Calculated properties

DFT-r2SCAN gives tetragonal La10S19 (space group P42/n, no. 86) an electron Fröhlich parameter α_e of 1.13, an e⁻ polaron binding energy of 38 meV, an e⁻ polaron eff. mass of 0.56 m0 and a mean energy of the longitudinal polar phonons of 33 meV.
r2SCAN+U+rVV10 gives alpha-VTeO4 (space group P21/c) (remark: without LO-TO splitting) an ω_max(Γ) of 915 cm-1.
r2SCAN+rVV10 gives orthorhombic RbLiThS3 (space group Cmcm, no. 63) an energy above the convex hull of 0.0 meV/atom, a cohesive energy of the solid of 4.96 eV atom⁻¹, a volumetric mass density of 4.40 g cm⁻³ and a spin-orbit-corrected formation energy per atom of -1.950 eV atom⁻¹.
HSE06+D3 gives tetragonal Cd3ZnTe4 (space group I-42m, no. 121) an average volume per atom of 31.9 A^3/atom.
RPBE predicts that monoclinic Cu2CoO5 (10-1) (space group C2/c, no. 15) (remark: on (10−1), next to O) has a RPBE dissociative adsorption energy of H2 (adjacent fragments) of -3.07 eV.
r2SCAN with spin–orbit coupling predicts that monoclinic HgSnGeO5 (space group C2/c, no. 15) has a spin-splitting energy ΔE (VB) of 0.00 meV, a valence-band spin-splitting coefficient α of 0.00 eV Å, a spin-orbit-induced spin splitting in the conduction band of 0.00 meV and a conduction-band spin-splitting constant α of 0.00 eV Å.
mBEEF predicts that Ti4S4Se3Te (space group P3m1) (remark: doubtful: it includes the strain energy of another functional's geometry) has a formation energy per atom of -1.22 eV atom⁻¹.
DFT-HSE06 predicts that AuAsS (space group P21/c) has a calculated bandgap of 0.40 eV.
r2SCAN with HSE06 band edges gives antisite Cu on the Pd sublattice in orthorhombic CuPdSbS3 (space group P212121, no. 19) (at the chemical potential limit most favorable to the defect) a formation energy at the VBM for charge state 0 of 0.35 eV and a formation energy at the VBM for charge state -1 of 1.41 eV.
DFT (LDA) predicts that a N-for-C substitution (site 4 of 5) in trigonal germanium carbide (space group P3m1, no. 156) (1/15 substitution) (remark: doubtful: it includes the strain energy of another functional's geometry) has a substitutional energy of -0.13 eV.
r2SCAN+U predicts that tetragonal GaGeMoO6 (space group P42nm, no. 102) has a F_vib(50 K) of 77 meV/atom, a F_vib(100 K) of 76 meV/atom, a F_vib(200 K) of 70 meV/atom, a F_vib(298 K) of 58 meV/atom, a F_vib(600 K) of -14 meV/atom and a F_vib(1000 K) of -164 meV/atom.
DFT-r2SCAN predicts that hexagonal BaAuGe (space group P63/mmc, no. 194) has a n(Ge 4p) per atom summed over filled states of 3.6 and a mean energy of the filled germanium 4p states measured from the Fermi level of -1.91 eV.